Simulation summary

We ran r2SCAN meta-GGA on YNiSi3 (Cmmm) and found that its volume of the unit cell is 325.0 Å³ and its number of formula units Z is 4.

When Ti₂CrIr₂NiAl₂ (P4̄m2) is calculated with DFT (PBEsol), the volume of the conventional unit cell is 107.4 Å³ and the number of atoms in the cell is 8.

When FeNiB (Fmmm) is calculated with r2SCAN meta-GGA, the volume of the conventional unit cell (24 atoms) is 212.6 Å³.

When Bi₂Ti₂Cr₂O₁₁ (C2/m) is calculated with PBE+U, the unit cell volume is 416.2 Å³ and the number of atoms in the cell is 34.

When Zr₃Ir₂PdGaAl₂ (Amm2) is calculated with PET-MAD-S 1.6 (machine-learned potential), the unit cell volume (18 atoms) is 311.3 Å³ and the volume per atom is 17.29 Å³.

When SrAgIn (C2/m) is calculated with vdW-DF-cx, the conventional cell volume is 324.1 Å³ and the number of atoms in the cell is 12.

When Mg4Ce2PtCu (Amm2) is calculated with DFT-LDA, the cell volume V (16 atoms) is 334.2 Å³.

When Sr₂HgH₆ (I4/mmm) is calculated with DFT-LDA, the cell volume V is 217.6 Å³ and the number of atoms in the cell is 18.

We ran r2SCAN+rVV10 on Zr₂Al₃Ni (R3̄m) and found that its volume of the unit cell (hexagonal axes) is 296.0 Å³ and its number of atoms in the cell is 18.

We ran MACE-MPA-0 (machine-learned potential) on HfFe₂Ge (Fm3̄m) and found that its cell volume V (16 atoms) is 213.2 Å³ and its volume per atom is 13.32 Å³.

When Fe2SiGe (P4/mmm) is calculated with PET-OMat-S (machine-learned potential), the conventional cell volume (4 atoms) is 44.95 Å³ and the volume per atom is 11.24 Å³.

We ran HSE06 hybrid DFT on Fr₃RbAu₄ (Pmmm) and found that its cell volume V (Z = 1) is 336.5 Å³ and its volume per atom is 42.06 Å³.

When V₂SSe₃ (Pmm2) is calculated with r2SCAN+rVV10, the cell volume V (12 atoms) is 239.4 Å³ and the volume per atom is 19.95 Å³.

When IrRh (R3̄m) is calculated with HSE06 hybrid DFT, the unit-cell volume (hexagonal axes) is 82.33 Å³ and the number of atoms in the cell is 6.

We ran MACE-MPA-0 (machine-learned potential) on β-quartz GeO₂ (P6₂22) and found that its volume of the unit cell (Z = 3) is 150.9 Å³.

We ran PET-OMat-S (machine-learned potential) on TaVAsP (Imm2) and found that its unit cell volume is 125.3 Å³ and its number of atoms in the cell is 8.